DFT results

InRbCs$_{2}$Cl$_{4}$ (space group P2/m) / r2SCAN+SOC / spin-splitting energy ΔE (VB) 0.00 meV / valence-band spin-splitting coefficient α 0.00 eV Å / conduction-electron spin splitting 0.00 meV / conduction band spin splitting parameter α$_{c}$ 0.00 eV Å